Computed values

tetragonal W5Si3(100)/cubic K2SnCl6(100) stack
functional: r2SCAN+rVV10 with HSE06 band edges
remark: this method failed a lab check: a barrier's change between two metals on one substrate
electron barrier: 0.36 eV
hole barrier: 3.34 eV

K3SrPu2O9 (Cm)
functional: r2SCAN+U
mean Bader basin volume (K): 19.2 Å³
mean Bader basin volume (Sr): 16.4 Å³
mean Bader basin volume (Pu): 13.6 Å³
mean Bader basin volume (O): 15.9 Å³

CuCo2S4 (Fd-3m)
functional: r²SCAN
mean Bader charge (Cu): 0.60 e
mean Bader charge (Co): 0.79 e
mean Bader charge (S): -0.55 e

anhydrous magnesium sulfate (MgSO4) (Pnma, no. 62), V_O center, site 8d at 0.12 0.07 0.34, in the growth that favours it most
functional: r2SCAN with HSE06 band edges
remark: further charges may be stable
formation energy with Fermi level in mid gap: 0.78 eV

Al2SbAs (I-42d, no. 122)
functional: HSE06+D3
calculated band gap: 1.8 eV

BaAl2TeO6 (C2/c, no. 15)
functional: r²SCAN
rms displacement at 298 K (Te, a): 0.087 Å
rms displacement at 298 K (Te, b): 0.076 Å
rms displacement at 298 K (Te, c): 0.081 Å
rms displacement at 298 K (O, a): 0.107 Å
rms displacement at 298 K (O, b): 0.113 Å
rms displacement at 298 K (O, c): 0.090 Å

Sr3Al3N5 (P-1, no. 2), at 300 K
functional: r²SCAN
lattice thermal conductivity (a): 5.6 W/(m K)
lattice thermal conductivity (b): 5.2 W/(m K)
lattice thermal conductivity (c): 6.1 W/(m K)

LiAgBr2 (P3m1)
functional: r2SCAN+rVV10
field gradient Vzz (Li): 0.006 ×10²¹ V/m²
field gradient's asymmetry (Li): 0.00
quadrupole coupling size (Li): 0.0056 MHz
highest NQR line (Li): 0.0028 MHz
field gradient Vzz (Ag): -2.14 ×10²¹ V/m²
field gradient's asymmetry (Ag): 0.00

Sb4Se4Br3Cl (P3m1, no. 156)
functional: r2SCAN+D3(BJ)
hole mass (harmonic mean over directions): 0.878 m_e
highest zone-centre vibration of the computed cell: 217.2 cm⁻¹
energy of mixing from SbSeCl and SbSeBr in the P3m1 structure: 0.942 meV/atom

CaLa2In3Te6 (C2/m)
functional: r2SCAN+rVV10
resistivity times mean free path along worst axis: 66.4 ×10⁻¹⁶ Ω m²

Ba2EuI6 (P-62m, no. 189)
functional: r2SCAN+rVV10 shifted to the HSE06 gap
refractive index at 589 nm (across c): 2.03
refractive index at 589 nm (along c): 2.01

Y3O4Cl (Cmcm, no. 63), at 300 K
functional: r²SCAN
cubic forces at classical thermal displacements percent of harmonic: 14
four phonon percent of heat carrying phonons scattering: 15
tunnelling percent of conductivity: 8